{"formula": "AlVO4", "sg": "P-1", "xc": "DFT-r2SCAN", "calculated smallest direct gap [eV]": 2.42}
{"formula": "Na4UO5", "sg": "I4/m, tetragonal", "case": "uniaxial [001] strain of +2.25%", "xc": "HSE06+BSE", "remark": "doubtful", "Eb^exc of the direct-exciton ground state [eV]": 2.228, "energy of the first bright exciton [eV]": 3.093}
{"formula": "KBiSnI6", "sg": "P312, trigonal", "xc": "r²SCAN+rVV10 shifted to the HSE06 gap", "index of refraction at 589 nm for light polarized perpendicular to the c-axis": 2.56, "refractive index nc at 589 nm": 2.50}
{"formula": "Cd4O3Te", "sg": "P-43m", "xc": "HSE06 with spin-orbit coupling", "HSE06 separation of the Weyl nodes closest to the Fermi level [Å⁻¹]": 0.00, "log10 of the conduction electron concentration in cm⁻³ at 300 K (HSE06)": 18.9}